First-principles data

Compound, Space group, Method, Remark, Excess enthalpy over a mechanical mixture of P4/mmm Rh2NiAl3 and P4/mmm Rh2PtAl3 [meV per atom]
Al6PtNiRh4, I4/mmm, optB86b-vdW, doubtful: it includes the strain energy of another functional's geometry, -2.555